{"compound": "Sr3GeO", "space_group": "Pnma", "system": "interstitial O, in the growth that favours it most", "method": "r²SCAN+rVV10 with HSE06 band edges", "remark": "further charges may be stable", "ΔHf (EF = E_VBM + Eg/2) [eV]": 1.38}
{"compound": "Mg2ZnBi2", "space_group": "Ibam", "method": "r²SCAN+rVV10", "mean atomic volume [Å^3/atom]": 25.0}